{"compound": "AgCdSn", "space_group": "I4mm", "method": "PET-MAD-S 1.6 (machine-learned potential)", "volume of the unit cell (Z = 2) [Å³]": 130.1, "volume per atom [Å³]": 21.68}
{"compound": "Fe2NiB", "space_group": "Pnma", "method": "PBE", "volume of the unit cell (Z = 4) [Å³]": 155.5, "volume per atom [Å³]": 9.720}
{"compound": "Ti5Al2", "space_group": "C2/m", "method": "r2SCAN", "volume of the unit cell [Å³]": 233.9, "number of atoms in the cell": 14}
{"compound": "MgYSn2", "space_group": "P4/mmm", "method": "SCAN", "volume of the unit cell [Å³]": 97.67, "number of atoms in the cell": 4}
{"compound": "Sm6CoNiSn", "space_group": "Immm", "method": "PBE", "volume of the unit cell [Å³]": 969.8, "number of atoms in the cell": 36}
{"compound": "NaLi2F3", "space_group": "Immm", "method": "mBEEF", "volume of the unit cell [Å³]": 116.9, "number of atoms in the cell": 12, "volume per atom [Å³]": 9.746}
{"compound": "AlSiS", "space_group": "R-3m", "method": "LDA", "volume of the unit cell (hexagonal axes, Z = 6) [Å³]": 376.1}
{"compound": "Ca3GeO", "space_group": "Imma", "method": "r2SCAN", "volume of the unit cell (Z = 4) [Å³]": 417.1}
{"compound": "Sc5Ru6Al", "space_group": "Immm", "method": "r2SCAN", "volume of the unit cell [Å³]": 378.2, "number of atoms in the cell": 24}
{"compound": "K2InTiCl6", "space_group": "R-3", "method": "HSE06", "volume of the unit cell (hexagonal axes) [Å³]": 922.1, "number of formula units Z": 3, "volume per atom [Å³]": 30.74}
{"compound": "SiBiTe3", "space_group": "R-3", "method": "rev-vdW-DF2", "volume of the unit cell (hexagonal axes) [Å³]": 998.6, "number of atoms in the cell": 30}
{"compound": "BaIrCuZn", "space_group": "R3m", "method": "r2SCAN", "volume of the unit cell (hexagonal axes) [Å³]": 272.8, "number of atoms in the cell": 12}
{"compound": "RbCdInBr6", "space_group": "P312", "method": "r²SCAN+rVV10", "volume of the unit cell [Å³]": 318.7, "number of atoms in the cell": 9}
{"compound": "LiHgGaF6", "space_group": "P-31c", "method": "r2SCAN", "volume of the unit cell (Z = 2) [Å³]": 220.7}
{"compound": "ordered AgBr0.5I0.5", "space_group": "P4_2cm", "method": "HSE06+D3(BJ)", "remark": "doubtful: it relaxed to a cell whose proportions differ from the given one's by over 8%", "volume of the unit cell (8 atoms) [Å³]": 243.9, "volume per atom [Å³]": 30.49}
{"compound": "Zr2CuGa3", "space_group": "R-3m", "method": "r2SCAN", "volume of the unit cell (hexagonal axes, 18 atoms) [Å³]": 295.3}